Calculations on La2RhIn8 (space group P4/mmm) with DFT (r2SCAN) yield a La root mean square displacement (1D RMSD) at 298 K of 0.078 Å, a Rh root mean square displacement (1D RMSD) at 298 K of 0.083 Å and an In root mean square displacement (1D RMSD) at 298 K of 0.107 Å.
Calculations on Y3RhO6 (space group No. 148) with DFT (r2SCAN) yield an Y root mean square displacement (1D RMSD) at 298 K of 0.067 Å, a Rh root mean square displacement (1D RMSD) at 298 K of 0.057 Å and an O root mean square displacement (1D RMSD) at 298 K of 0.078 Å.
With r2SCAN+U, we obtain for ScVO3 (space group R-3) a Sc root mean square displacement (1D RMSD) at 298 K of 0.064 Å, a V root mean square displacement (1D RMSD) at 298 K of 0.060 Å and an O root mean square displacement (1D RMSD) at 298 K of 0.073 Å.
With DFT (r2SCAN), we obtain for CaYRh2Zn (space group No. 44) a Ca root mean square displacement (1D RMSD) at 298 K of 0.097 Å, an Y root mean square displacement (1D RMSD) at 298 K of 0.095 Å, a Rh root mean square displacement (1D RMSD) at 298 K of 0.097 Å and a Zn root mean square displacement (1D RMSD) at 298 K of 0.100 Å.
With DFT (r2SCAN), we obtain for PtGe2 (space group No. 58) a Pt root mean square displacement (1D RMSD) at 298 K of 0.075 Å and a Ge root mean square displacement (1D RMSD) at 298 K of 0.081 Å.
With DFT (r2SCAN), we obtain for MnFeB3 (space group Cmcm) a Mn root mean square displacement (1D RMSD) at 298 K of 0.059 Å, a Fe root mean square displacement (1D RMSD) at 298 K of 0.057 Å and a B root mean square displacement (1D RMSD) at 298 K of 0.062 Å.
With r2SCAN+U, we obtain for Cs5CdNi4F15 (space group No. 194) a Cs root mean square displacement (1D RMSD) at 298 K of 0.125 Å, a Cd root mean square displacement (1D RMSD) at 298 K of 0.086 Å, a Ni root mean square displacement (1D RMSD) at 298 K of 0.092 Å and a F root mean square displacement (1D RMSD) at 298 K of 0.119 Å.
With r2SCAN+U, we obtain for Mn3(AsO4)2 (space group P21/c) a Mn root mean square displacement (1D RMSD) at 298 K of 0.102 Å, an As root mean square displacement (1D RMSD) at 298 K of 0.078 Å and an O root mean square displacement (1D RMSD) at 298 K of 0.106 Å.
Calculations on TbMoO4F (space group P21/c) with DFT (r2SCAN) yield a Tb root mean square displacement (1D RMSD) at 298 K of 0.075 Å, a Mo root mean square displacement (1D RMSD) at 298 K of 0.077 Å, an O root mean square displacement (1D RMSD) at 298 K of 0.104 Å and a F root mean square displacement (1D RMSD) at 298 K of 0.110 Å.
With r2SCAN+rVV10, we obtain for Sn5Se7 (space group No. 12) a Sn root mean square displacement (1D RMSD) at 298 K of 0.151 Å and a Se root mean square displacement (1D RMSD) at 298 K of 0.138 Å.
With DFT (r2SCAN), we obtain for ZnIn2GeN4 (space group I-42m) a Zn root mean square displacement (1D RMSD) at 298 K of 0.077 Å, an In root mean square displacement (1D RMSD) at 298 K of 0.067 Å, a Ge root mean square displacement (1D RMSD) at 298 K of 0.059 Å and a N root mean square displacement (1D RMSD) at 298 K of 0.070 Å.
Calculations on AgCu2NbSe4 (space group No. 111) with r2SCAN+rVV10 yield an Ag root mean square displacement (1D RMSD) at 298 K of 0.149 Å, a Cu root mean square displacement (1D RMSD) at 298 K of 0.126 Å, a Nb root mean square displacement (1D RMSD) at 298 K of 0.088 Å and a Se root mean square displacement (1D RMSD) at 298 K of 0.112 Å.